Computed values

DFT-HSE06 gives a complex of silicon substituting for zirconium and a fluorine interstitial in monoclinic zirconia (P2_1/c, No. 14) (remark: Si_Zr–F_i can rearrange into a lower defect; the host may rearrange around Si_Zr–F_i(+2); shallow levels aren't counted) a highest stable q of 2 e.
DFT-HSE06 predicts that a complex of a substitutional germanium impurity and a substitutional sulfur impurity in diamond (carbon) (remark: shallow levels aren't counted) has a highest stable q of 2 e and a q_min (most negative stable charge) of -1 e.
DFT-HSE06 gives a vacancy of O next to a vacancy of O in MgO (Fm-3m) (remark: shallow levels aren't counted) a highest stable q of 4 e and a q_min (most negative stable charge) of 0 e.
DFT-HSE06 predicts that Mg on In's site next to a vacancy of O in bixbyite In2O3 (Ia-3) (remark: shallow levels aren't counted) has a highest stable q of 2 e and a q_min (most negative stable charge) of 1 e.
DFT-HSE06 predicts that a complex of phosphorus substituting for tellurium and a tellurium monovacancy in cubic zinc telluride (F-43m, No. 216) (remark: P_Te–v_Te can rearrange into a lower defect; shallow levels aren't counted) has a highest stable q of 1 e.
DFT-HSE06 gives a complex of calcium substituting for gallium and lithium substituting for gallium in alpha-gallium nitride (remark: the host may rearrange around Ca_Ga–Li_Ga(+1); shallow levels aren't counted) a highest stable q of 1 e.
DFT-HSE06 gives N on P's site next to P on In's site in zinc-blende InP (F-43m) (remark: shallow levels aren't counted) a highest stable q of 2 e and a q_min (most negative stable charge) of 0 e.
DFT-HSE06 gives Al on Si's site next to Cl on C's site in 4H-SiC (P63mc) (remark: shallow levels aren't counted) a highest stable q of 2 e and a q_min (most negative stable charge) of -2 e.
DFT-HSE06 predicts that a complex of fluorine substituting for oxygen and a fluorine interstitial in quartz (silica) (P3_221, No. 154) (remark: shallow levels aren't counted) has a highest stable q of 0 e and a q_min (most negative stable charge) of -2 e.
DFT-HSE06 predicts that Si on Y's site next to Si on Y's site in cubic Y2O3 (Ia-3) (remark: the host may rearrange around Si_Y–Si_Y(+4); shallow levels aren't counted) has a highest stable q of 4 e.
DFT-HSE06 gives a complex of carbon substituting for arsenic and an arsenic monovacancy in zincblende boron arsenide (remark: C_As–v_As(0) can rearrange into a lower defect; shallow levels aren't counted) a highest stable q of 0 e.
DFT-HSE06 predicts that a complex of carbon substituting for arsenic and an arsenic monovacancy in zincblende gallium arsenide (F-43m, No. 216) (remark: shallow levels aren't counted) has a highest stable q of 2 e and a q_min (most negative stable charge) of -2 e.